Within rSCAN, orthorhombic Ni₃CoSi₄ (space group No. 26) ((001) plane strained biaxially by -4.5%, remaining dimensions unchanged) is found to have a DOS within ~0.4 eV of EF of 0.243 states/eV per atom.

N2S3O2 (space group C2/c) (at 8 GPa) was studied in r2SCAN+D3(BJ), where its longest S–neighbour distance in the first coordination sphere equals 1.622 Å and its volumetric change equals -23.28 %.

Within PBEsol, monoclinic ordered Cs₀.₅Rb₀.₅HS (space group No. 6) (remark: doubtful) is found to have a hole effective mass (harmonic mean over directions) of 1.056 m0.

Ba2PdZn5 (space group Cmcm) was studied in r2SCAN, where its ρλ product along the least favorable axis equals 33.2 ×10⁻¹⁶ Ω m².